First-principles data

DFT (r2SCAN) run on CeCu2In in Fm-3m finished: centre wavenumber of the strongest Raman band = 94 cm^-1
DFT (r2SCAN) run on Ag3MoO3F3 in R3 finished: centre wavenumber of the strongest Raman band = 853 cm^-1, percentage of the total Raman spectral area in the strongest line = 64, scattering efficiency per unit path length and solid angle of the strongest Raman peak = 3000 ×10⁻⁹ per cm per sr, total Raman efficiency S_tot = 4800 ×10⁻⁹ per cm per sr, average electronic dielectric constant = 4.38
DFT (r2SCAN) run on Zn2SnGeN4 in I-4 finished: centre wavenumber of the strongest Raman band = 587 cm^-1, percentage of the total Raman spectral area in the strongest line = 87, scattering efficiency per unit path length and solid angle of the strongest Raman peak = 2200 ×10⁻⁹ per cm per sr, total Raman efficiency S_tot = 2500 ×10⁻⁹ per cm per sr, average electronic dielectric constant = 6.43
r²SCAN+rVV10 and r²SCAN run on AgCuAl2Te4 in I-4 finished: centre wavenumber of the strongest Raman band = 134 cm^-1, percentage of the total Raman spectral area in the strongest line = 59, scattering efficiency per unit path length and solid angle of the strongest Raman peak = 3200 ×10⁻⁹ per cm per sr, total Raman efficiency S_tot = 5500 ×10⁻⁹ per cm per sr, average electronic dielectric constant = 8.16
DFT (r2SCAN) run on AgAlO2 in Pna21 finished: centre wavenumber of the strongest Raman band = 130 cm^-1, percentage of the total Raman spectral area in the strongest line = 21, scattering efficiency per unit path length and solid angle of the strongest Raman peak = 19 ×10⁻⁹ per cm per sr, total Raman efficiency S_tot = 92 ×10⁻⁹ per cm per sr, average electronic dielectric constant = 3.85
DFT (r2SCAN) run on Ba2ZnGe2OS6 in P-421m finished: centre wavenumber of the strongest Raman band = 382 cm^-1, percentage of the total Raman spectral area in the strongest line = 37, scattering efficiency per unit path length and solid angle of the strongest Raman peak = 520 ×10⁻⁹ per cm per sr, total Raman efficiency S_tot = 1400 ×10⁻⁹ per cm per sr, average electronic dielectric constant = 4.42
DFT (r2SCAN) run on CaAlSiH in P3m1 finished: centre wavenumber of the strongest Raman band = 171 cm^-1, percentage of the total Raman spectral area in the strongest line = 41, scattering efficiency per unit path length and solid angle of the strongest Raman peak = 2900 ×10⁻⁹ per cm per sr, total Raman efficiency S_tot = 7100 ×10⁻⁹ per cm per sr, average electronic dielectric constant = 12.11
DFT (r2SCAN) run on lithium platinate in C2/m finished: centre wavenumber of the strongest Raman band = 606 cm^-1, percentage of the total Raman spectral area in the strongest line = 48, scattering efficiency per unit path length and solid angle of the strongest Raman peak = 910 ×10⁻⁹ per cm per sr, total Raman efficiency S_tot = 1900 ×10⁻⁹ per cm per sr, average electronic dielectric constant = 5.04
DFT (r2SCAN) run on T-yttrium orthoniobate finished: centre wavenumber of the strongest Raman band = 801 cm^-1, percentage of the total Raman spectral area in the strongest line = 29, scattering efficiency per unit path length and solid angle of the strongest Raman peak = 370 ×10⁻⁹ per cm per sr, total Raman efficiency S_tot = 1300 ×10⁻⁹ per cm per sr, average electronic dielectric constant = 4.42
r²SCAN+rVV10 and r²SCAN run on CsPt2Se3 in R-3m finished: centre wavenumber of the strongest Raman band = 210 cm^-1, percentage of the total Raman spectral area in the strongest line = 42, scattering efficiency per unit path length and solid angle of the strongest Raman peak = 5600 ×10⁻⁹ per cm per sr, total Raman efficiency S_tot = 13000 ×10⁻⁹ per cm per sr, average electronic dielectric constant = 8.37
DFT (r2SCAN) run on matsubaraite (Sr4Ti5Si4O22) in C2/m finished: centre wavenumber of the strongest Raman band = 268 cm^-1, percentage of the total Raman spectral area in the strongest line = 13, scattering efficiency per unit path length and solid angle of the strongest Raman peak = 130 ×10⁻⁹ per cm per sr, total Raman efficiency S_tot = 1000 ×10⁻⁹ per cm per sr, average electronic dielectric constant = 3.99
DFT (r2SCAN) run on tungsten dinitride in P6422 finished: centre wavenumber of the strongest Raman band = 249 cm^-1, percentage of the total Raman spectral area in the strongest line = 64, scattering efficiency per unit path length and solid angle of the strongest Raman peak = 5900 ×10⁻⁹ per cm per sr, total Raman efficiency S_tot = 9200 ×10⁻⁹ per cm per sr, average electronic dielectric constant = 9.00
DFT (r2SCAN) run on chalcopyrite InGaP2 in I-42d finished: centre wavenumber of the strongest Raman band = 313 cm^-1, percentage of the total Raman spectral area in the strongest line = 28, scattering efficiency per unit path length and solid angle of the strongest Raman peak = 480 ×10⁻⁹ per cm per sr, total Raman efficiency S_tot = 1700 ×10⁻⁹ per cm per sr, average electronic dielectric constant = 9.60